Cr5 Rh1 [P4/mmm, tetragonal] was studied in DFT-PBEsol (remark: doubtful), where its V/N equals 11.7 Å³ per atom.
CsBaFe2Br8 [P1] was studied in r2SCAN+U+rVV10, where its EFG V_zz (Cs) equals -1.43 ×10²¹ V/m², its (V_xx − V_yy)/V_zz at the Cs site equals 0.78, its size of the Cs NMR quadrupolar coupling C_Q equals 0.118 MHz, its Cs NQR frequency ν_NQR (highest line) equals 0.024 MHz, its EFG V_zz (Ba) equals 4.89 ×10²¹ V/m² and its (V_xx − V_yy)/V_zz at the Ba site equals 0.62.